First-principles data

Compound, Symmetry, Method, Result
La4STe3, "R-3m, No. 166", r2SCAN+rVV10, mean Bader basin volume (La) 24.4 Å³; mean Bader basin volume (Te) 41.8 Å³; mean Bader basin volume (S) 29.1 Å³
O7Pb2Te2, "Cm, No. 8", r2SCAN meta-GGA, mean Bader basin volume (Pb) 22.7 Å³; mean Bader basin volume (Te) 16.1 Å³; mean Bader basin volume (O) 15.9 Å³
N2OZr2, "P1, No. 1", r2SCAN meta-GGA, mean Bader basin volume (Zr) 10.9 Å³; mean Bader basin volume (O) 13.7 Å³; mean Bader basin volume (N) 14.9 Å³
Am3Bi, P63/mmc, r2SCAN+rVV10, mean Bader basin volume (Am) 27.6 Å³; mean Bader basin volume (Bi) 37.9 Å³
V4W3Mo4 intermetallic, "I4/mmm, No. 139", r2SCAN meta-GGA, mean Bader basin volume (V) 11.3 Å³; mean Bader basin volume (W) 17.3 Å³; mean Bader basin volume (Mo) 16.4 Å³
Mg5PdGa4 intermetallic, "P4/mmm, No. 123", r2SCAN meta-GGA, mean Bader basin volume (Mg) 6.3 Å³; mean Bader basin volume (Pd) 28.2 Å³; mean Bader basin volume (Ga) 30.0 Å³
YRh2Zn4, P42/mnm, r2SCAN meta-GGA, mean Bader basin volume (Y) 15.4 Å³; mean Bader basin volume (Rh) 21.6 Å³; mean Bader basin volume (Zn) 13.7 Å³
Mo2Ni6Cu intermetallic, "P42/mnm, No. 136", r2SCAN meta-GGA, mean Bader basin volume (Mo) 13.0 Å³; mean Bader basin volume (Ni) 11.2 Å³; mean Bader basin volume (Cu) 10.9 Å³